Simulation summary

triclinic Pt<sub>2</sub>IBr<sub>3</sub> in P1, triclinic, -1% biaxial strain in the (001) plane; GGA-PBEsol; lowest optical phonon at the zone centre (negative if imaginary) 30.15 cm⁻¹
monoclinic Cu<sub>2</sub>InGaSe<sub>2</sub>Te<sub>2</sub> in C2, monoclinic, +3% biaxial strain in the (001) plane; GGA-PBEsol; lowest optical phonon at the zone centre (negative if imaginary) 55.03 cm⁻¹
tetragonal bismuth niobate in I4<sub>1</sub>/a, tetragonal; GGA-PBEsol; lowest optical phonon at the zone centre (negative if imaginary) 70.95 cm⁻¹
LiScNiSi in F-43m, -1.2% biaxial strain in the (001) plane; HSE; lowest optical phonon at the zone centre (negative if imaginary) 216.9 cm⁻¹
moncheite (platinum ditelluride), -1.6% biaxial strain in the (0001) plane; r²SCAN; lowest optical phonon at the zone centre (negative if imaginary) 119.7 cm⁻¹
1T-palladium ditelluride, +2% uniaxial strain along [11-20], other dimensions held; r²SCAN; lowest optical phonon at the zone centre (negative if imaginary) 72.20 cm⁻¹
ScNbFe4 in F-43m; HSE; lowest optical phonon at the zone centre (negative if imaginary) 154.8 cm⁻¹
Sn7Ge7Si2 in P3m1; SevenNet-l3i5 (machine-learned potential); lowest optical phonon at the zone centre (negative if imaginary) 19.08 cm⁻¹
tetrataenite (NiFe), +3% uniaxial strain along [100], other dimensions held; GGA-PBEsol; lowest optical phonon at the zone centre (negative if imaginary) 204.9 cm⁻¹
TaRu5Si4 in P4/mmm; GAM; lowest optical phonon at the zone centre (negative if imaginary) 69.95 cm⁻¹
orthorhombic TaNb<sub>3</sub>Mo<sub>4</sub> in Pmmm, orthorhombic; r²SCAN; lowest optical phonon at the zone centre (negative if imaginary) 89.92 cm⁻¹
monoclinic Cu<sub>3</sub>AsTe<sub>2</sub>Se<sub>2</sub> in C2, monoclinic; r²SCAN; lowest optical phonon at the zone centre (negative if imaginary) 59.10 cm⁻¹